r2SCAN with HSE06 band edges predicts that Cu in an interstitial position in celestine (strontium sulphate) (Pnma) has a (2+/1+) defect level above the top of the valence band of 1.70 eV, a (2+/1+) defect level below the bottom of the conduction band of 6.39 eV, a (1+/1-) defect level above the top of the valence band of 5.20 eV and a (1+/1-) defect level below the bottom of the conduction band of 2.89 eV.
DD-RSH-CAM gives a native Li interstitial in M-LiTa₃O₈ (remark: further charges may be stable) a (1+/0) defect level above the top of the valence band of 5.67 eV and a (1+/0) defect level below the bottom of the conduction band of 0.54 eV.
HSE06 predicts that F on O's site in Nb2O2(SO4)3 (Pna21) (site 4a at 0.12 0.65 0.23) (remark: further charges may be stable) has a (1+/0) defect level above the top of the valence band of 3.16 eV and a (1+/0) defect level below the bottom of the conduction band of 1.58 eV.
r2SCAN with HSE06 band edges gives As vacancy in MgZn2(AsO4)2 (P21/c) a (3+/2+) defect level above the top of the valence band of 0.04 eV, a (3+/2+) defect level below the bottom of the conduction band of 4.84 eV, a (2+/1+) defect level above the top of the valence band of 1.96 eV, a (2+/1+) defect level below the bottom of the conduction band of 2.93 eV, a (1+/0) defect level above the top of the valence band of 1.98 eV and a (1+/0) defect level below the bottom of the conduction band of 2.91 eV.
PBE0 gives an oxygen divacancy in hexagonal lanthanum(III) oxide (remark: v_O–v_O(+4) may not be converged) a (4+/3+) defect level above the top of the valence band of 3.52 eV.
HSE06 gives a complex of B at a substitutional site and Ge at a substitutional site in cubic diamond (carbon) a (1+/0) defect level above the top of the valence band of 0.50 eV, a (1+/0) defect level below the bottom of the conduction band of 4.81 eV, a (0/1-) defect level above the top of the valence band of 1.58 eV and a (0/1-) defect level below the bottom of the conduction band of 3.72 eV.
r2SCAN+rVV10 with HSE06 band edges gives an As antisite on the Se site in arsenic(III) selenide (As₂Se₃) (P1̄) (2i site at (0.23, 0.38, 0.24)) a (1+/0) defect level above the top of the valence band of 0.48 eV, a (1+/0) defect level below the bottom of the conduction band of 1.42 eV, a (0/1-) defect level above the top of the valence band of 0.89 eV and a (0/1-) defect level below the bottom of the conduction band of 1.01 eV.
r2SCAN with HSE06 band edges predicts that a Li-for-Zn substitution in ZnAu₂F₈ (P2₁/c) (remark: further charges may be stable) has a (0/1-) defect level above the top of the valence band of 1.49 eV and a (0/1-) defect level below the bottom of the conduction band of 2.43 eV.